DFT results

## monoclinic AuInHfO5 (P21/c, no. 14)
r2SCAN meta-GGA results
volumetric mass density: 8.77 g/cc
energy relative to competing phases: 45 meV atom⁻¹
cohesion energy: 5.32 eV/atom

## Cu6SnWSe8 (F-43m)
r2SCAN+rVV10 results
volumetric mass density: 6.19 g/cc
energy relative to competing phases: -11 meV atom⁻¹
cohesion energy: 3.99 eV/atom

## CuSiF6·4H2O (P21/c)
r2SCAN+U+rVV10 results
volumetric mass density: 2.75 g/cc
energy relative to competing phases: -22 meV atom⁻¹
measured: density = 2.56 g/cm³ (monoclinic, 298 K)

## Hf6Fe5Ir (Cmmm)
r2SCAN meta-GGA results
volumetric mass density: 13.45 g/cc
energy relative to competing phases: 54 meV atom⁻¹
cohesion energy: 6.03 eV/atom
electronic density of states at the Fermi level N(EF): 0.34 per eV per atom

## SmCo2Ge2 (I4/mmm)
DFT (PBEsol) results
volumetric mass density: 8.78 g/cc
electronic density of states at the Fermi level N(EF): 0.63 per eV per atom

## trigonal SrSi8 (P-3m1, no. 164)
r2SCAN meta-GGA results
volumetric mass density: 2.69 g/cc
energy relative to competing phases: 36 meV atom⁻¹
cohesion energy: 4.46 eV/atom
electronic density of states at the Fermi level N(EF): 0.02 per eV per atom

## tetragonal Co3Pt7 (P4/mmm, no. 123)
r2SCAN+rVV10 results
volumetric mass density: 18.33 g/cc
energy relative to competing phases: 6 meV atom⁻¹
cohesion energy: 5.92 eV/atom
electronic density of states at the Fermi level N(EF): 0.67 per eV per atom

## orthorhombic LiMg2BiTe (I212121, no. 24)
r2SCAN+rVV10 results
volumetric mass density: 4.48 g/cc
energy relative to competing phases: 56 meV atom⁻¹
cohesion energy: 2.73 eV/atom

## trigonal Sr2In3GaAs4 (P3m1, no. 156)
r2SCAN meta-GGA results
volumetric mass density: 5.37 g/cc
energy relative to competing phases: 15 meV atom⁻¹
cohesion energy: 3.30 eV/atom

## rhombohedral Sc6NbO12 (R-3, no. 148)
r2SCAN meta-GGA results
volumetric mass density: 4.24 g/cc

## orthorhombic BaAu3GaS4 (Pnna, no. 52)
r2SCAN meta-GGA results
volumetric mass density: 6.39 g/cc
energy relative to competing phases: 59 meV atom⁻¹
cohesion energy: 3.83 eV/atom

## monoclinic In4Al4P6SbAs (Cm, no. 8)
r2SCAN meta-GGA results
volumetric mass density: 4.056 g/cc
mean nearest-neighbour distance: 2.461 Å
a: 27.02 Å
b: 4.084 Å
lattice parameter c: 7.073 Å
β (conventional cell): 94.98 deg

## Pb27PdTi2O33 (P1)
r2SCAN+rVV10 results
volumetric mass density: 9.34 g/cc
energy relative to competing phases: 57 meV atom⁻¹
cohesion energy: 4.45 eV/atom

## rhombohedral Ti3IrNi3Si5 (R3m, no. 160)
DFT (PBEsol) results
volumetric mass density: 6.201 g/cc
mean nearest-neighbour distance: 2.369 Å
a: 3.878 Å
lattice parameter c: 40.23 Å
mean distance d_avg of the 10 nearest atoms from the Ti site: 2.675 Å

## monoclinic TaWB2 (Pm, no. 6)
r2SCAN meta-GGA results
volumetric mass density: 14.87 g/cc
mean nearest-neighbour distance: 2.118 Å
average bond length from W to its 7 closest atoms: 2.388 Å
average bond length from Ta to its 7 closest atoms: 2.394 Å

## Sc2TiSi (I4/mmm)
r2SCAN meta-GGA results
volumetric mass density: 3.69 g/cc
energy relative to competing phases: 228 meV atom⁻¹
cohesion energy: 4.68 eV/atom
electronic density of states at the Fermi level N(EF): 0.74 per eV per atom